Formula  Space group  Method  Optical dielectric constant (real part, 633 nm)  Imaginary part of the dielectric constant at a wavelength of 633 nm
LaYPt2Si2  P-3m1  DFT-r2SCAN  -7.8  10